Calculated properties

DFT (r2SCAN) predicts that Sc6TaO12 in R-3 has a volume of the unit cell (hexagonal axes) of 651.5 Å³ and a number of formula units Z of 3.
DFT-PBEsol gives tetragonal CdSc₂Ni in P4/mmm, No. 123 a volume of the unit cell of 72.79 Å³ and a number of atoms in the cell of 4.
DFT-PBEsol gives CsCl-type AuMg a volume of the unit cell of 34.48 Å³ and a number of atoms in the cell of 2.
PBE+D3 predicts that rhombohedral PbSnSb₂ in R3m, No. 160 has a volume of the unit cell (hexagonal axes) of 499.2 Å³ and a number of formula units Z of 3.
DFT-PBEsol predicts that GaAlO3 in Cm has a volume of the unit cell (Z = 4) of 199.2 Å³.
DFT-PBEsol predicts that LaAs2O4I in P4/mmm has a volume of the unit cell of 128.5 Å³ and a number of formula units Z of 1.
DFT-PBE gives tetragonal Mg₂TeS in P4/mmm, No. 123 a volume of the unit cell of 90.04 Å³ and a number of formula units Z of 1.
r²SCANh predicts that TiGeO4 in Cmmm has a volume of the unit cell (12 atoms) of 117.4 Å³.